{"formula": "Cu3Mo2O8(OH)2", "sg": "P21/c", "xc": "HSE06", "sizes of the largest moments within atomic spheres (Cu) [μB]": 0.77}
{"formula": "Cl6CrCsSn", "sg": "#149", "xc": "HSE06", "sizes of the largest moments within atomic spheres (Cr) [μB]": 2.76}
{"formula": "F5Fe2O2", "sg": "#74", "xc": "HSE06", "sizes of the largest moments within atomic spheres (Fe) [μB]": 4.13, "sizes of the largest moments within atomic spheres (O) [μB]": 0.51, "sizes of the largest moments within atomic spheres (F) [μB]": 0.15}
{"formula": "MnO8P2Ra", "sg": "#12", "xc": "HSE06", "sizes of the largest moments within atomic spheres (Mn) [μB]": 2.57}
{"formula": "Cl8KSn2Ti", "sg": "#10", "xc": "HSE06", "sizes of the largest moments within atomic spheres (Ti) [μB]": 0.82}
{"formula": "Mn3O8Sn", "sg": "#186", "xc": "HSE06", "sizes of the largest moments within atomic spheres (Mn) [μB]": 2.67}
{"formula": "Fe2NiO12P3", "sg": "#167", "xc": "HSE06", "sizes of the largest moments within atomic spheres (Fe) [μB]": 3.94, "sizes of the largest moments within atomic spheres (Ni) [μB]": 1.75}
{"formula": "Cu4KMgO13V3", "sg": "#11", "xc": "HSE06", "sizes of the largest moments within atomic spheres (Cu) [μB]": 0.75, "sizes of the largest moments within atomic spheres (O) [μB]": 0.17}